Simulation summary

Q: What does HSE06 give for the Cd self-interstitial in CdSO4·H2O (space group P21/c)?
A: The (0/2+) thermodynamic transition level above the valence band edge is 4.14 eV, the (0/2+) thermodynamic transition level below the conduction band edge is 1.48 eV, the (−/0) thermodynamic transition level above the valence band edge is 4.72 eV, the (−/0) thermodynamic transition level below the conduction band edge is 0.91 eV, the (2−/−) thermodynamic transition level above the valence band edge is 4.93 eV and the (2−/−) thermodynamic transition level below the conduction band edge is 0.69 eV.

Task: estimate the r2SCAN with HSE06 band edges result for N on O's site in Al3O3N (space group R-3m).
Answer: (+/2+) thermodynamic transition level above the valence band edge 0.41 eV, (+/2+) thermodynamic transition level below the conduction band edge 5.44 eV, (0/+) thermodynamic transition level above the valence band edge 0.86 eV, (0/+) thermodynamic transition level below the conduction band edge 4.99 eV, (−/0) thermodynamic transition level above the valence band edge 1.77 eV and (−/0) thermodynamic transition level below the conduction band edge 4.09 eV

Task: estimate the HSE06 result for Te-site Nb in Cs2TeI6 (space group Fm-3m).
Answer: (0/+) thermodynamic transition level above the valence band edge 0.62 eV, (0/+) thermodynamic transition level below the conduction band edge 1.15 eV, (−/0) thermodynamic transition level above the valence band edge 1.71 eV and (−/0) thermodynamic transition level below the conduction band edge 0.06 eV

Task: estimate the r2SCAN with HSE06 band edges result for In on Sn's site in Sr2Sn (space group Pnma).
Answer: (−/0) thermodynamic transition level above the valence band edge 0.37 eV and (−/0) thermodynamic transition level below the conduction band edge 0.22 eV

Q: What does r2SCAN with HSE06 band edges give for H at an interstitial site in CuHg2BS4 (space group I-4)?
A: The (0/+) thermodynamic transition level above the valence band edge is 1.25 eV and the (0/+) thermodynamic transition level below the conduction band edge is 0.01 eV.

Task: estimate the PBE0 result for N vacancy in wurtzite AlN (space group P63mc) (remark: at or just beyond a band edge in HSE06).
Answer: (3−/2−) thermodynamic transition level above the valence band edge 6.25 eV and (3−/2−) thermodynamic transition level below the conduction band edge 0.08 eV

Q: What does HSE06 give for H at an interstitial site in ordered Ge0.5Si0.5O2 (space group P3121)?
A: The (−/+) thermodynamic transition level above the valence band edge is 4.71 eV and the (−/+) thermodynamic transition level below the conduction band edge is 1.79 eV.

Q: What does DD-RSH-CAM give for S on P's site in PtSi3P2 (space group P1) (site 1a at 0.64 0.98 0.76)?
A: The (0/+) thermodynamic transition level above the valence band edge is 0.79 eV and the (0/+) thermodynamic transition level below the conduction band edge is 0.01 eV.

Task: estimate the HSE06 result for an O-site vacancy in Sr4RhTaO8 (space group Cmmm) (4i site at (0, 0.16, 0)) (remark: further charges may be stable).
Answer: (+/2+) thermodynamic transition level above the valence band edge 0.75 eV, (+/2+) thermodynamic transition level below the conduction band edge 2.75 eV, (0/+) thermodynamic transition level above the valence band edge 1.51 eV and (0/+) thermodynamic transition level below the conduction band edge 1.99 eV

Task: estimate the r2SCAN with HSE06 band edges result for vanadium-site Mo in Ca2V2O7 (space group C2/m).
Answer: (0/+) thermodynamic transition level above the valence band edge 3.74 eV, (0/+) thermodynamic transition level below the conduction band edge 1.04 eV, (−/0) thermodynamic transition level above the valence band edge 4.12 eV and (−/0) thermodynamic transition level below the conduction band edge 0.66 eV

Q: What does HSE06 give for O-site Cl in ordered Mg0.25Zn0.75O (space group Cm) (crystallographic site 2a located at 0.31, 0, 0.3)?
A: The (0/+) thermodynamic transition level above the valence band edge is 3.02 eV and the (0/+) thermodynamic transition level below the conduction band edge is 0.05 eV.

Q: What does DD-RSH-CAM give for H at an interstitial site in chalcopyrite ZnSnN2?
A: The (0/+) thermodynamic transition level above the valence band edge is 1.25 eV and the (0/+) thermodynamic transition level below the conduction band edge is 0.00 eV.